{"formula": "beryllium chromite", "sg": "Pnma, no. 62", "xc": "r2SCAN+U", "distance to the convex hull [meV/atom]": 0.0, "crystallographic density Dx [g cm⁻³]": 4.63, "measured": "density = 4420 kg/m³"}